| Crystal | Symmetry | Method | Result |
|---|---|---|---|
| MgCo4In | F-43m, no. 216 | r2SCAN | states at the Fermi level per eV per atom of its element (Co 3d) 1.01; states at the Fermi level per eV per atom of its element (In 5s) 0.038; states at the Fermi level per eV per atom of its element (In 5p) 0.52 |
| CaAgGa4 | Cmcm, no. 63 | r2SCAN | states at the Fermi level per eV per atom of its element (Ca 3d) 0.21; states at the Fermi level per eV per atom of its element (Ag 4d) 0.052; states at the Fermi level per eV per atom of its element (Ga 4s) 0.067; states at the Fermi level per eV per atom of its element (Ga 4p) 0.21 |
| LaY2Mg | P4/mmm, no. 123 | r2SCAN | states at the Fermi level per eV per atom of its element (La 5d) 0.74; states at the Fermi level per eV per atom of its element (La 4f) 0.078; states at the Fermi level per eV per atom of its element (Y 4d) 0.90 |
| MnGa5 | I4/mcm, no. 140 | r2SCAN | states at the Fermi level per eV per atom of its element (Mn 3d) 0.78; states at the Fermi level per eV per atom of its element (Ga 4s) 0.068; states at the Fermi level per eV per atom of its element (Ga 4p) 0.30 |
| YTi5 | P-62m, no. 189 | r2SCAN | states at the Fermi level per eV per atom of its element (Y 4d) 0.49; states at the Fermi level per eV per atom of its element (Ti 3d) 0.88 |
| AcMg2Pt | Cmcm, no. 63 | r2SCAN | states at the Fermi level per eV per atom of its element (Ac 6d) 0.86; states at the Fermi level per eV per atom of its element (Ac 5f) 0.18; states at the Fermi level per eV per atom of its element (Pt 5d) 0.13 |
| Zr6FeTe2 | P-62m | r2SCAN | states at the Fermi level per eV per atom of its element (Zr 4d) 0.71; states at the Fermi level per eV per atom of its element (Fe 3d) 0.58; states at the Fermi level per eV per atom of its element (Te 5s) 0.009; states at the Fermi level per eV per atom of its element (Te 5p) 0.046 |
| Zr4CN | Imma | r2SCAN | states at the Fermi level per eV per atom of its element (Zr 4d) 0.54; states at the Fermi level per eV per atom of its element (C 2p) 0.061; states at the Fermi level per eV per atom of its element (N 2p) 0.057 |
| Sr6MgZn5 | Cmmm, no. 65 | r2SCAN | states at the Fermi level per eV per atom of its element (Sr 4d) 0.83; states at the Fermi level per eV per atom of its element (Zn 3d) 0.004 |
| RuAgZn | P4/nmm, no. 129 | r2SCAN | states at the Fermi level per eV per atom of its element (Ru 4d) 0.91; states at the Fermi level per eV per atom of its element (Ag 4d) 0.035; states at the Fermi level per eV per atom of its element (Zn 3d) 0.014 |
| Ba4Sr3In | P4/mmm, no. 123 | r2SCAN | states at the Fermi level per eV per atom of its element (Ba 5d) 0.48; states at the Fermi level per eV per atom of its element (Sr 4d) 0.34; states at the Fermi level per eV per atom of its element (In 5s) 0.037; states at the Fermi level per eV per atom of its element (In 5p) 0.60 |
| Ba2Pd6GaAl | R-3m | r2SCAN | states at the Fermi level per eV per atom of its element (Ba 5d) 0.086; states at the Fermi level per eV per atom of its element (Pd 4d) 0.061; states at the Fermi level per eV per atom of its element (Ga 4s) 0.002; states at the Fermi level per eV per atom of its element (Ga 4p) 0.037; states at the Fermi level per eV per atom of its element (Al 3p) 0.17 |
| Y2Ni3AuGe4 | P-4m2 | r2SCAN | states at the Fermi level per eV per atom of its element (Y 4d) 0.50; states at the Fermi level per eV per atom of its element (Ni 3d) 0.52; states at the Fermi level per eV per atom of its element (Au 5d) 0.13; states at the Fermi level per eV per atom of its element (Ge 4s) 0.048; states at the Fermi level per eV per atom of its element (Ge 4p) 0.27 |
| W2MnFe3 | R-3m | r2SCAN | states at the Fermi level per eV per atom of its element (W 5d) 0.79; states at the Fermi level per eV per atom of its element (Mn 3d) 0.59; states at the Fermi level per eV per atom of its element (Fe 3d) 0.65 |
| La5Ni2Te | I4/mcm, no. 140 | r2SCAN | states at the Fermi level per eV per atom of its element (La 5d) 0.96; states at the Fermi level per eV per atom of its element (La 4f) 0.11; states at the Fermi level per eV per atom of its element (Ni 3d) 0.41; states at the Fermi level per eV per atom of its element (Te 5s) 0.027; states at the Fermi level per eV per atom of its element (Te 5p) 0.11 |
| Ti4AuSiC2 | P-6m2, no. 187 | r2SCAN | states at the Fermi level per eV per atom of its element (Ti 3d) 0.82; states at the Fermi level per eV per atom of its element (Au 5d) 0.067; states at the Fermi level per eV per atom of its element (Si 3p) 0.12; states at the Fermi level per eV per atom of its element (C 2p) 0.077 |
| Ba2Cu12Zn5 | R-3m, no. 166 | r2SCAN | states at the Fermi level per eV per atom of its element (Ba 5d) 1.18; states at the Fermi level per eV per atom of its element (Cu 3d) 0.12; states at the Fermi level per eV per atom of its element (Zn 3d) 0.013 |
| Nb8Pd | I4/mmm | r2SCAN | states at the Fermi level per eV per atom of its element (Nb 4d) 0.77; states at the Fermi level per eV per atom of its element (Pd 4d) 0.20 |
| Au8Zn3 | C2/m | r2SCAN | states at the Fermi level per eV per atom of its element (Au 5d) 0.060; states at the Fermi level per eV per atom of its element (Zn 3d) 0.005 |
| YbNi4Tl | F-43m, no. 216 | r2SCAN | states at the Fermi level per eV per atom of its element (Yb 5d) 0.14; states at the Fermi level per eV per atom of its element (Yb 4f) 1.55; states at the Fermi level per eV per atom of its element (Ni 3d) 0.65; states at the Fermi level per eV per atom of its element (Tl 6s) 0.047; states at the Fermi level per eV per atom of its element (Tl 6p) 0.18 |
| Sc3Ni8Zn | R3m, no. 160 | r2SCAN | states at the Fermi level per eV per atom of its element (Sc 3d) 0.37; states at the Fermi level per eV per atom of its element (Ni 3d) 0.65; states at the Fermi level per eV per atom of its element (Zn 3d) 0.006 |
| Ba5AgZn2 | I4/mcm, no. 140 | r2SCAN | states at the Fermi level per eV per atom of its element (Ba 5d) 1.08; states at the Fermi level per eV per atom of its element (Ag 4d) 0.031; states at the Fermi level per eV per atom of its element (Zn 3d) 0.007 |
| LaPd2Ga4 | Pnma, no. 62 | r2SCAN | states at the Fermi level per eV per atom of its element (La 5d) 0.57; states at the Fermi level per eV per atom of its element (La 4f) 0.098; states at the Fermi level per eV per atom of its element (Pd 4d) 0.17; states at the Fermi level per eV per atom of its element (Ga 4s) 0.041; states at the Fermi level per eV per atom of its element (Ga 4p) 0.29 |
| Y3ScAu4 | P4/mmm, no. 123 | r2SCAN | states at the Fermi level per eV per atom of its element (Y 4d) 0.65; states at the Fermi level per eV per atom of its element (Sc 3d) 0.79; states at the Fermi level per eV per atom of its element (Au 5d) 0.079 |
| LaIrSi | P63/mmc, no. 194 | r2SCAN | states at the Fermi level per eV per atom of its element (La 5d) 0.71; states at the Fermi level per eV per atom of its element (La 4f) 0.095; states at the Fermi level per eV per atom of its element (Ir 5d) 0.61; states at the Fermi level per eV per atom of its element (Si 3p) 0.56 |
| Y8Ge5Sb | I-4, no. 82 | r2SCAN | states at the Fermi level per eV per atom of its element (Y 4d) 0.89; states at the Fermi level per eV per atom of its element (Ge 4s) 0.007; states at the Fermi level per eV per atom of its element (Ge 4p) 0.070; states at the Fermi level per eV per atom of its element (Sb 5s) 0.006; states at the Fermi level per eV per atom of its element (Sb 5p) 0.058 |
| Pt2O3F2 | P-1, no. 2 | r2SCAN | states at the Fermi level per eV per atom of its element (Pt 5d) 0.48; states at the Fermi level per eV per atom of its element (O 2p) 0.29; states at the Fermi level per eV per atom of its element (F 2p) 0.068 |
| ScMg3Rh3 | Cmmm, no. 65 | r2SCAN | states at the Fermi level per eV per atom of its element (Sc 3d) 0.32; states at the Fermi level per eV per atom of its element (Rh 4d) 0.28 |
| CsYbAlTe3 | Cmcm, no. 63 | r2SCAN+rVV10 | states at the Fermi level per eV per atom of its element (Yb 5d) 0.009; states at the Fermi level per eV per atom of its element (Yb 4f) 2.48; states at the Fermi level per eV per atom of its element (Al 3p) 0.009; states at the Fermi level per eV per atom of its element (Te 5s) 0.001; states at the Fermi level per eV per atom of its element (Te 5p) 0.012 |
| Fe2IrSi | F-43m, no. 216 | r2SCAN | states at the Fermi level per eV per atom of its element (Fe 3d) 0.44; states at the Fermi level per eV per atom of its element (Ir 5d) 0.40; states at the Fermi level per eV per atom of its element (Si 3p) 0.15 |
| Sc3Pt2Zn3 | P-62m | r2SCAN | states at the Fermi level per eV per atom of its element (Sc 3d) 0.89; states at the Fermi level per eV per atom of its element (Pt 5d) 0.14; states at the Fermi level per eV per atom of its element (Zn 3d) 0.008 |
| CaMg2Sn2 | P4/nmm, no. 129 | r2SCAN | states at the Fermi level per eV per atom of its element (Ca 3d) 0.10; states at the Fermi level per eV per atom of its element (Sn 5s) 0.019; states at the Fermi level per eV per atom of its element (Sn 5p) 0.23 |